Compound  Space group  Theory  Distance to the next valence band [eV]
BaPtF6  R-3m  DFT-r2SCAN  0.00